Task: estimate the r²SCAN+rVV10 result for Np1 O5 Se1 (space group P2<sub>1</sub>/m, No. 11).
Answer: Se–O nearest-neighbor distance 1.71 Å and Np–O nearest-neighbor distance 1.75 Å

Q: What does r²SCAN + spin-orbit coupling give for holes in Zn3WN4 (space group I-42m)?
A: The Seebeck coefficient α for a doping density of 1e+18/cm³ at 300 K is 673 uV/K, the Seebeck coefficient α for a doping density of 1e+19/cm³ at 300 K is 475 uV/K, the Seebeck coefficient α for a doping density of 1e+20/cm³ at 300 K is 284 uV/K and the Seebeck coefficient α for a doping density of 1e+21/cm³ at 300 K is 115 uV/K.

Q: What does HSE06 + spin-orbit coupling give for stannite Cu2CdSiTe4 (space group I-42m)?
A: The intrinsic thermopower at 600 K is -280 uV/K and the intrinsic thermopower at 900 K is -193 uV/K.

Task: estimate the r²SCAN+rVV10 result for the MgI<sub>2</sub>(0001) (P-3m1)/SrSb<sub>2</sub>O<sub>6</sub>(10-11) (P-31m) interface.
Answer: ideal work of separation 0.244 J/m^2, closest atomic contact across the interface 3.26 Å and interfacial dipole shift -0.331 eV